Ba2TcF8 (C2/m) was studied in DFT-r2SCAN, where its E_f equals -3.44 eV/atom.
Within DFT-r2SCAN, YMn2C2 (Fddd) is found to have an E_f of -0.23 eV/atom.
Within AM05, the titanium tantalum silicide Ti3TaSi2 (Cmmm) (remark: doubtful: it includes the strain energy of another functional's geometry) is found to have an E_f of -0.60 eV/atom.
Within WC, the calcium tin oxide CaSnO2 (Pmmn) is found to have an E_f of -2.12 eV/atom.